Computed values

| compound | space group | functional | result |
|---|---|---|---|
| Sc2InAlO6 | R3 | DFT (PBEsol) | cell volume (hexagonal axes) 329.5 Å³; number of formula units Z 3; volume per atom 10.98 Å³ |
| Zn2SeTe | Cm | DFT (PBEsol) | conventional cell volume 400.3 Å³; number of atoms in the cell 16; volume per atom 25.02 Å³ |
| face-centered cubic Ti | - | DFT (PBEsol) | conventional cell volume 66.36 Å³; number of atoms in the cell 4 |
| MoFeCo4Ga2 | I41/amd | DFT (r2SCAN) | unit-cell volume (32 atoms) 384.3 Å³ |
| Y4Pd4GaBi | P4/m | PET-OMAD-S (machine-learned potential) | unit cell volume (10 atoms) 212.1 Å³ |
| wurtzite ZnS | - | r2SCAN+D3(BJ)-ATM | volume of the unit cell (4 atoms) 77.52 Å³; volume per atom 19.38 Å³ |
| Hf3TiSe8 | C2/m | PET-OMAD-S (machine-learned potential) | unit cell volume 562.1 Å³; number of atoms in the cell 24 |
| vacancy-ordered double perovskite Rb2SnCl6 | Fm-3m | PET-MAD-S 1.6 (machine-learned potential) | volume of the conventional unit cell 1048 Å³; number of atoms in the cell 36; volume per atom 29.10 Å³ |